We ran r2SCAN on a dilute Sb impurity in Co6AlSi (space group P4/mmm, no. 123) and found that its enthalpy of dissolution per Sb atom is 0.76 eV, its solution energy of Sb referenced to its chemical potential at saturation is 0.95 eV and its Sb impurity relaxation volume Ω_rel is 6.9 Å3.